First-principles data

1. Ca4N2ClI in R-3m: r²SCAN unit cell volume (hexagonal axes, 24 atoms) 500.0 Å³
2. SnCu2RbF8 in P-1: r²SCAN unit cell volume (Z = 1) 187.3 Å³
3. Ga3AlSbAs3 in Pm: HSE unit cell volume 194.9 Å³, number of formula units Z 1, volume per atom 24.36 Å³
4. Ga4PN2Sb in P-4m2: HSE12 unit cell volume 135.6 Å³, number of atoms in the cell 8
5. Zn2SSe in P-4m2: PBE+D3 unit cell volume 84.28 Å³, number of formula units Z 1, volume per atom 21.07 Å³
6. KNaZn2P2 in P-3m1: r²SCAN unit cell volume 131.6 Å³, number of atoms in the cell 6
7. WTi3C3N in Pm-3m: r²SCAN unit cell volume (8 atoms) 79.68 Å³, volume per atom 9.960 Å³
8. Al4InP2As3 in Imm2: SCAN unit cell volume 454.1 Å³, number of formula units Z 2, volume per atom 22.71 Å³
9. NbRb2Br2I4 in I4/mmm: r²SCAN unit cell volume 712.1 Å³, number of atoms in the cell 18
10. Tl2TeCl4I2 in I4/m: HSE unit cell volume 638.9 Å³, number of formula units Z 2
11. Pd2Co2SiGe in P-6m2: GGA-PBEsol (remark: not the ground state) unit cell volume 75.95 Å³, number of formula units Z 1, volume per atom 12.66 Å³
12. B14Se5 in P1: r2SCAN+rVV10 unit cell volume (Z = 1) 226.9 Å³
13. Pb3ZrNb2O9 in Pm: MACE-MPA-0 (machine-learned potential) unit cell volume (15 atoms) 218.5 Å³
14. In2CuSnNi2 in P-6m2: r²SCAN unit cell volume 103.4 Å³, number of atoms in the cell 6, volume per atom 17.23 Å³
15. Ba2NiTeO6 in Fm-3m: SevenNet-l3i5 (machine-learned potential) (remark: not the ground state) unit cell volume (Z = 4) 558.9 Å³
16. AlAg in P4/mmm: PET-MAD-S 1.6 (machine-learned potential) unit cell volume 32.74 Å³, number of atoms in the cell 2